DFT results

Formula  Symmetry  System  Functional  Remark  Result  expt.
Si2CGe  P-4m2  at 7.5 GPa  vdW-DF-cx  -  DOS within ~0.2 eV of E_F 0.186 states/eV per atom; ⟨v_F⟩ 4.963 10⁵ m/s  -
Ga5AlCo4Rh2  I4/mmm  -  r2SCAN meta-GGA  without LO-TO splitting  maximum zone-center phonon frequency (no LO-TO splitting) 348 cm^-1  -
CeTl3Br6  P21/c  -  r2SCAN+U shifted to the HSE06 gap  -  refractive index in the long-wavelength limit 1.85; electronic contribution to the dielectric constant 3.42; refractive index at 589 nm 1.89; Δn (long-wavelength limit) 0.044; optical anisotropy Δn (589 nm) 0.048; Abbe number V_d 34  -
SnMg  C2/m  -  r2SCAN meta-GGA  -  ρλ along the worst axis 17.0 ×10⁻¹⁶ Ω m²  -
calomel (HgCl)  -  -  B3LYP  -  heat of formation -0.59 eV/atom  formation enthalpy = -265.22 kJ/mol for Hg2Cl2, or -0.68721 eV/atom (298 K)
ZrMnAl  Amm2  -  r2SCAN meta-GGA  -  shear modulus μ 83 GPa; E-modulus 194 GPa  -
Cu (111) on a β-gallia-structured Al2O3 (100) substrate  -  -  r2SCAN+rVV10  this method failed a lab check: a work of adhesion's change between two substrates  interfacial cleavage energy 0.550 J m-2; work of adhesion (limited to the metal's work of cohesion) 0.550 J m-2; equilibrium contact angle 135 °  Cu on Al2O3 (a-Al2O3): work of adhesion = 0.49 J/m² (liquid metal)
Cu2GeCl6  R-3  -  DFT-LDA  -  lowest optical-branch frequency at the BZ center (negative for an imaginary mode) 37.17 cm^-1  -
Zn2IrLa2  C2/m  -  r2SCAN meta-GGA  -  volume-normalized absorption cross section of a small nanosphere in water (400–700 nm) 19 μm²/μm³; volume-normalized absorption cross section of a small nanosphere in water (700–1350 nm) 5.3 μm²/μm³  -
PbMgP2  I-42d  -  r2SCAN meta-GGA  -  conduction-band effective mass 0.10 mₑ  -
Al2NiTi3N  Fd-3m  -  r2SCAN meta-GGA  -  net magnetic moment μ 0.00 μB/atom  -
Fr3Cm(PO4)2  P-3m1  -  r2SCAN meta-GGA  -  Cm spin moment magnitude (with SOC) 6.26 Bohr magnetons  -